Calculated properties

* C15 LuFe2 (space group Fd-3m): BEEF-vdW volume of the conventional unit cell (Z = 8) 376.6 Å³
* scheelite SrWO₄: r²SCAN volume of the conventional unit cell 352.0 Å³, number of atoms in the cell 24
* CsBeI₃ (space group C2/m, monoclinic): r²SCAN+rVV10 unit-cell volume (20 atoms) 790.2 Å³
* Bi₄P₂Te₅Se (space group P3m1, trigonal): PBE+D3(BJ) unit cell volume 349.3 Å³, number of atoms in the cell 12
* YSi (space group Fm-3m): PBE cell volume 196.5 Å³, number of atoms in the cell 8
* SnGeSi₂O₈ (space group C2, monoclinic): MACE-MPA-0+D3(BJ) (machine-learned potential) unit cell volume 365.8 Å³, number of formula units Z 2
* TiMo₃Ga₂C₂ (space group P3m1, trigonal): r²SCAN+SOC unit cell volume 105.8 Å³, number of atoms in the cell 8
* Zr3Ta4C7 (space group R3m): MACE-MPA-0 (machine-learned potential) cell volume V (hexagonal axes, 42 atoms) 500.6 Å³